Computed values

r2SCAN+rVV10 predicts that EuSr2I6 in C2/m, no. 12 has a m*h,b of 14 m0.
r2SCAN+U gives NiGaRhO4 in P4122 a valence-band hole effective mass within the ab plane of 2.5 m0 and a mh* along c of 3.1 m0.
r2SCAN+rVV10 gives C10H10N2O7S2Zn2 in C2/c a m*h,b of 3.8 m0, an effective mass of holes at an angle of 2° to [101] of 7.7 m0 and an effective mass of holes at an angle of 11° to [10−1] of 45 m0.
r2SCAN+rVV10 predicts that C11H10ClNO3 in P2_1, no. 4 has a hole mass 2° off the ab-plane normal of 30 m0 and a m*h,b of 35 m0.